First-principles data

## CaMg5Au2 (space group Immm)
DFT (r2SCAN) results
Vzz(Ca): 2.87 ×10²¹ V/m²
EFG asymmetry parameter η at the Ca site: 0.15
Ca quadrupolar coupling constant CQ (absolute value): 2.83 MHz
highest Ca NQR frequency: 0.606 MHz

## LaScAu4In2 (space group R-3m)
mBEEF results
DOS near EF (about ±0.4 eV): 0.434 states/eV per atom

## Na4NiTeO6 (space group P-1)
r2SCAN+U results
G-modulus: 56.9 GPa
elastic modulus (E): 140 GPa
Poisson ratio: 0.23
ρ: 4.54 g/cm^3
incompressibility K: 84.4 GPa
universal anisotropy index A^U: 0.35

## Ti4MoBC4 (space group I4/m)
DFT (r2SCAN) results
formation energy: -0.79 eV atom⁻¹